DFT results

* VRb4F6 (space group R-3c): r2SCAN+U volume of the unit cell (hexagonal axes) 1265 Å³, number of formula units Z 6
* La3Ni4Si4 (space group Immm): DFT-PBEsol volume of the unit cell 394.6 Å³, number of formula units Z 2
* Ge2AlTaO6 (space group P4/mmm): DFT-PBE volume of the unit cell (10 atoms) 117.8 Å³, volume per atom 11.78 Å³
* RhRbS2 (space group R3m): DFT-HSE06 volume of the unit cell (hexagonal axes, 12 atoms) 251.9 Å³
* Be2ZnCd5S8 (space group C2): MACE-MPA-0 (machine-learned potential) volume of the unit cell (32 atoms) 696.0 Å³
* Sb2OSTe (space group C2/m): SevenNet-0+D3(BJ) (machine-learned potential) volume of the unit cell (20 atoms) 475.7 Å³
* Al2ZnNiSr (space group I4mm): DFT-PBEsol volume of the unit cell 188.1 Å³, number of formula units Z 2
* Ti3NbMoAl (space group I4/mmm): HISS volume of the unit cell 393.3 Å³, number of atoms in the cell 24, volume per atom 16.39 Å³
* Hg2Cs3Cl7 (space group I4/mmm): r2SCAN+rVV10 volume of the unit cell (24 atoms) 765.4 Å³
* LiInMo2O8 (space group C2/c): DFT-r2SCAN volume of the unit cell 548.6 Å³, number of formula units Z 4, volume per atom 11.43 Å³
* AgBr (space group P4/nmm): vdW-DF-cx volume of the unit cell 301.1 Å³, number of formula units Z 6
* TaBiBa2O6 (space group R-3): r2SCAN+D3(BJ)-ATM volume of the unit cell (hexagonal axes, 30 atoms) 470.1 Å³
* Tl8SeI3Cl3 (space group R-3m): r2SCAN+rVV10 volume of the unit cell (hexagonal axes) 1728 Å³, number of atoms in the cell 45
* PbCs2Te2 (space group Ibam): PET-MAD-S 1.6 (machine-learned potential) volume of the unit cell (Z = 4) 1021 Å³
* Cu15Ba16NaO24 (space group Cm): r2SCANh volume of the unit cell 2370 Å³, number of atoms in the cell 112, volume per atom 21.16 Å³
* Pt2IrNb3 (space group P4/mmm): DFT-HSE06 volume of the unit cell 95.24 Å³, number of atoms in the cell 6
* NbVCN (space group P3m1): DFT (LDA) volume of the unit cell 37.67 Å³, number of atoms in the cell 4
* NaLiCaCl4 (space group Imma): r2SCAN+rVV10 volume of the unit cell 670.3 Å³, number of atoms in the cell 28
* PdAg2S2 (space group Cmc2_1): DFT-PBEsol volume of the unit cell 351.6 Å³, number of formula units Z 4, volume per atom 17.58 Å³
* SnGaCu (space group P4/nmm): PET-MAD-S 1.6 (machine-learned potential) volume of the unit cell 114.6 Å³, number of atoms in the cell 6
* TiSiN2O (space group P2_1): DFT-PBE volume of the unit cell (Z = 2) 143.9 Å³, volume per atom 14.39 Å³
* NaNb3Se6 (space group P-62m): r2SCAN+rVV10 volume of the unit cell 509.6 Å³, number of atoms in the cell 20
* Ta4SiSe8 (space group F-43m): DFT-r2SCAN volume of the unit cell (52 atoms) 1124 Å³
* La2In3AgS8 (space group Imm2): HISS volume of the unit cell 716.6 Å³, number of atoms in the cell 28, volume per atom 25.59 Å³
* PaCaRb2Te4 (space group P2/m): r2SCAN+rVV10 volume of the unit cell 306.2 Å³, number of formula units Z 1
* Cl (space group Pbca): r2SCAN+D3(BJ) volume of the unit cell (16 atoms) 437.7 Å³
* VTaNb2Ge2 (space group Immm): optB88-vdW volume of the unit cell (12 atoms) 199.4 Å³, volume per atom 16.62 Å³
* scheelite-type MoPbO4: r2SCANh volume of the unit cell (Z = 4) 357.4 Å³, volume per atom 14.89 Å³
* WTi2ZrC4 (space group C2/m): DFT-PBEsol volume of the unit cell 169.6 Å³, number of formula units Z 2, volume per atom 10.60 Å³
* ZnNa2SiTe4 (space group I-4): DFT-PBEsol volume of the unit cell (16 atoms) 508.7 Å³
* GaSiGe2 (space group P2): DFT (LDA) volume of the unit cell (4 atoms) 68.42 Å³, volume per atom 17.11 Å³
* Cu3V2Ti2 (space group P3m1): DFT-r2SCAN volume of the unit cell (7 atoms) 93.83 Å³, volume per atom 13.40 Å³